First-principles data

[r2SCAN+rVV10] Ni2AsSe3 in P-3m1: absorption of a small sphere in water (400 to 700 nm) = 16 μm²/μm³, absorption of a small sphere in water (700 to 1350 nm) = 4.2 μm²/μm³
[hybrid DFT (HSE06)] MnNi5 in Cmmm, orthorhombic, on the lattice of TaNi5: net moment = 1.33 μB per atom
[r2SCAN+rVV10] BiCsMgSe3 in P2_1/m, monoclinic: distance to the next valence band = 0.05 eV
[the RPA on formation and cohesion (on r2SCAN's orbitals)] CoMn in Pm-3m, cubic (remark: from α-Mn and ferromagnetic hcp Co): formation energy by the RPA = 0.01 eV per atom
[DFT (r2SCAN)] AuBa5Pd2 in I4/mcm, tetragonal: nearest neighbours (Pd–Pd) = 2.84 Å, nearest neighbours (Ba–Pd) = 3.34 Å, nearest neighbours (Ba–Au) = 3.62 Å
[r2SCAN+rVV10] Ba12Pt5Ag in C2/m: elastic constant (C46) = -1.9 GPa
[DFT (r2SCAN)] Ba2O2SeTeZn2 in P3m1, trigonal: hole mass (in the ab plane) = 0.49 m_e
[DFT (r2SCAN)] Co2MgTi in Fm-3m, cubic: elastic constant (C11) = 212 GPa, elastic constant (C12) = 66.0 GPa, elastic constant (C44) = 76.7 GPa
[DFT (r2SCAN)] Co2GeSc2 in C2/c, monoclinic: mean Bader basin volume (Sc) = 11.2 Å³, mean Bader basin volume (Co) = 17.6 Å³, mean Bader basin volume (Ge) = 20.7 Å³
[DFT (r2SCAN)] Y3RhIr2Zn3 in P-62m: mean Bader charge (Y) = 1.70 e, mean Bader charge (Rh) = -1.28 e, mean Bader charge (Ir) = -1.90 e, mean Bader charge (Zn) = -0.01 e
[r2SCAN+rVV10] Br5HgLiNa2 in Cmc2_1, orthorhombic: electrons per atom (filled shells, Hg 5d) = 10, band centre from the valence band top (filled shells, Hg 5d) = -5.72 eV, electrons per atom (filled shells, Br 4p) = 5.6, band centre from the valence band top (filled shells, Br 4p) = -1.70 eV
[DFT (r2SCAN)] Al4Ir5Zr in P4/mmm, tetragonal: mean Bader charge (Zr) = 1.66 e, mean Bader charge (Ir) = -2.15 e, mean Bader charge (Al) = 2.27 e